| Formula | Symmetry | System | Functional | Remark | Result |
|---|---|---|---|---|---|
| η-carbide-type Ti₃Zn₃O | - | - | r²SCAN | - | isochoric molar heat capacity at 50 K 27.3 J/(mol K); isochoric molar heat capacity at 100 K 84.0 J/(mol K); isochoric molar heat capacity at 200 K 137.2 J/(mol K); isochoric molar heat capacity at 298 K 155.4 J/(mol K); isochoric molar heat capacity at 600 K 169.4 J/(mol K); isochoric molar heat capacity at 1000 K 172.9 J/(mol K) |
| Ba₂Rh₄Sn₃Sb | P-4m2, #115 | - | r²SCAN | - | formation energy relative to the convex hull 39 meV/atom; cohesive energy of the solid 4.49 eV per atom; density of states at the Fermi energy 0.62 per eV per atom; bare Sommerfeld coefficient 14.6 mJ/(mol K²); D_calc 8.29 g/cc; spin-orbit-corrected formation energy per atom -0.670 eV per atom |
| Ru4Co2PdNi | Amm2 | - | PBEsol+DMFT | - | γ 64.280 mJ/(mol K²) |
| Rb2PbO3 | Cmc21 | - | a learned potential, harmonic, at constant volume, on a structure that the potential relaxed and DFT didn't | - | harmonic phonon heat capacity at 298 K calculated with a machine-learned potential 131.4 J/(mol K) |
| La₂Rh₄CuSn₃ | P-4m2, #115 | - | r²SCAN | - | formation energy relative to the convex hull 46 meV/atom; cohesive energy of the solid 5.02 eV per atom; density of states at the Fermi energy 0.51 per eV per atom; bare Sommerfeld coefficient 12.0 mJ/(mol K²); D_calc 8.82 g/cc; spin-orbit-corrected formation energy per atom -0.691 eV per atom |
| ordered SrS₀.₂₅Se₀.₇₅ | P4/mmm, #123 | - | GGA-PBEsol | - | heat capacity Cp at room temperature 49.18 J/(mol K); S at 298.15 K 78.18 J/(mol K); n_avg (long-wavelength limit, mean over directions) 2.298; optical birefringence (extraordinary minus ordinary) -0.005 |
| YPd₁₂Bi₃ | P4/mmm, #123 | - | r²SCAN | - | formation energy relative to the convex hull 16 meV/atom; cohesive energy of the solid 4.15 eV per atom; density of states at the Fermi energy 0.51 per eV per atom; bare Sommerfeld coefficient 19.2 mJ/(mol K²); D_calc 12.02 g/cc; spin-orbit-corrected formation energy per atom -0.347 eV per atom |
| MoPtSe₃Te | Cm, #8 | at 1.5 gigapascals | PBEsol+DMFT | - | γ 11.082 mJ/(mol K²) |
| TiVSn2S8 | P2/m | - | PBEsol+DMFT | - | γ 32.38 mJ/(mol K²) |
| RuIrCuAl | P4mm | (110) surface, 8.1 Å film | PBEsol+DMFT | - | γ 8.616 mJ/(mol K²) |
| Y₃Sc₃IrTe₂ | P-62m, #189 | - | r²SCAN | - | formation energy relative to the convex hull 8 meV/atom; cohesive energy of the solid 5.01 eV per atom; density of states at the Fermi energy 0.76 per eV per atom; bare Sommerfeld coefficient 16.20 mJ/(mol K²); D_calc 6.37 g/cc; spin-orbit-corrected formation energy per atom -0.994 eV per atom |
| ordered VAuAl₁.₅Ga₀.₅ | Fmmm, #69 | - | PBEsol+DMFT | - | γ 15.064 mJ/(mol K²) |
| amorphous 75.7ZrO₂-10.7Lu₂O₃-7.7La₂O₃-5.9HfO₂ (mol%) | - | - | r2SCAN+rVV10 | a learned potential made the glass | phonon entropy Sph (T = 300 K) 2.49 k_B per atom; vibrational zero-point energy 64.0 meV/atom |
| FeAgZn | P4/nmm | - | r²SCAN | - | formation energy relative to the convex hull 51 meV/atom; cohesive energy of the solid 2.98 eV per atom; density of states at the Fermi energy 0.43 per eV per atom; bare Sommerfeld coefficient 3.03 mJ/(mol K²); D_calc 8.88 g/cc |
| scandium oxyiodide (ScOI) | C2/m, #12 | - | r2SCAN+rVV10 | - | phonon entropy Sph(50 K) 12.6 J/(mol K); phonon entropy Sph(100 K) 31.5 J/(mol K); phonon entropy Sph(200 K) 62.4 J/(mol K); phonon entropy Sph(298 K) 86.1 J/(mol K); phonon entropy Sph(600 K) 133.5 J/(mol K); phonon entropy Sph(1000 K) 170.7 J/(mol K) |
| HfTiMo14 | Cmmm | - | r²SCAN | - | formation energy relative to the convex hull 31 meV/atom; cohesive energy of the solid 5.67 eV per atom; density of states at the Fermi energy 0.49 per eV per atom; bare Sommerfeld coefficient 18.4 mJ/(mol K²); D_calc 10.25 g/cc; spin-orbit-corrected formation energy per atom -0.050 eV per atom |